Q: What does r2SCAN+SOC give for ordered TiSi₀.₇₅Ge₀.₂₅ in Cmmm?
A: The mean density of states in a window of roughly ±0.2 eV centred on EF is 0.506 states/eV per atom.

Q: What does r2SCAN+rVV10+SOC give for intermetallic IrRhZnGa in F-43m?
A: The mean density of states in a window of roughly ±0.2 eV centred on EF is 0.240 states/eV per atom and the mean magnitude of the group velocity on the Fermi surface is 9.005 10⁵ m/s.

Task: estimate the r2SCAN-L result for intermetallic MoAu₅ in Cmmm (remark: not the ground state).
Answer: mean density of states in a window of roughly ±0.2 eV centred on EF 0.538 states/eV per atom, spin polarization near the Fermi level 5.00 % and maximum site-projected spin moment 2.375 μB

Q: What does rSCAN give for A15 Mo3Si in Pm-3n (-4.5% uniaxial strain along [001]) (remark: doubtful)?
A: The mean density of states in a window of roughly ±0.2 eV centred on EF is 0.473 states/eV per atom.

Q: What does HSE06 hybrid DFT give for ZrV2N in P4/nmm (on the lattice of ZrTa2N)?
A: The mean density of states in a window of roughly ±0.2 eV centred on EF is 0.690 states/eV per atom.

Q: What does MS1 give for Sc₂Ni₂Ge (scandium nickel germanide) in Immm (+2% equibiaxial strain in (010))?
A: The mean density of states in a window of roughly ±0.2 eV centred on EF is 0.660 states/eV per atom.

Q: What does r2SCAN-L give for PdNi2Cu2In in P3m1?
A: The mean density of states in a window of roughly ±0.2 eV centred on EF is 0.594 states/eV per atom.

Q: What does r2SCAN meta-GGA give for intermetallic CoCuAl₂ in Imm2?
A: The mean density of states in a window of roughly ±0.2 eV centred on EF is 0.364 states/eV per atom, the mean magnitude of the group velocity on the Fermi surface is 4.456 10⁵ m/s, the shear modulus (VRH average) is 55.80 GPa, the polycrystalline Young's modulus (Hill) is 150.1 GPa, the Poisson's ratio (Voigt–Reuss–Hill average) is 0.345 and the longitudinal acoustic velocity (polycrystalline average) is 6.261 km/s.

Q: What does HISS give for CaInGe in P63/mmc?
A: The mean density of states in a window of roughly ±0.2 eV centred on EF is 0.295 states/eV per atom.

Q: What does optB88-vdW give for LiZr3 in Cmcm?
A: The mean density of states in a window of roughly ±0.2 eV centred on EF is 1.114 states/eV per atom.

Task: estimate the r2SCAN+SOC result for intermetallic PdPb₂ in I4/mcm.
Answer: mean density of states in a window of roughly ±0.2 eV centred on EF 0.490 states/eV per atom

Task: estimate the AM05 result for ScCd₂TaO₆ (scandium cadmium tantalum oxide) in P4/mmm.
Answer: mean density of states in a window of roughly ±0.2 eV centred on EF 0.178 states/eV per atom

Q: What does vdW-DF give for the (111) surface of Pd6BBi2 in Fm-3m (19.3 Å film)?
A: The mean density of states in a window of roughly ±0.2 eV centred on EF is 0.499 states/eV per atom.

Q: What does BEEF-vdW give for Mg₃RuPd₂InPb₂ in Amm2?
A: The mean density of states in a window of roughly ±0.2 eV centred on EF is 0.499 states/eV per atom.

Task: estimate the rVV10 result for VSnS₂Se₂ in P-3m1 (+1% equibiaxial strain in (0001)).
Answer: mean density of states in a window of roughly ±0.2 eV centred on EF 0.366 states/eV per atom, spin polarization near the Fermi level 79.69 %, maximum site-projected spin moment 1.242 μB, E_strained − E_unstrained 1.837 meV atom⁻¹ and direction-averaged in-plane stress σip (positive for tension) 1.172 GPa

Q: What does DFT (PBEsol) give for intermetallic Ti₂FeCo₂ in Immm?
A: The mean density of states in a window of roughly ±0.2 eV centred on EF is 1.232 states/eV per atom, the spin polarization near the Fermi level is -18.05 % and the maximum site-projected spin moment is 1.464 μB.